Simulation summary

Formula	Symmetry	Theory	Result
C11H11NOS2	P-1	r²SCAN+rVV10	elastic constant (C45) -0.8 GPa; elastic constant (C46) -2.3 GPa; elastic constant (C56) 1.8 GPa
Ba2Rh5Sn4	Fmmm	DFT-r2SCAN	elastic constant (C44) 27.2 GPa; elastic constant (C55) 58.2 GPa; elastic constant (C66) 35.9 GPa
ZnIn2Ga3	Cm	DFT-r2SCAN	elastic constant (C46) 2.5 GPa
Cu2ZnO4	Fd-3m	DFT-r2SCAN	elastic constant (C11) 252 GPa; elastic constant (C12) 152 GPa; elastic constant (C44) 87.7 GPa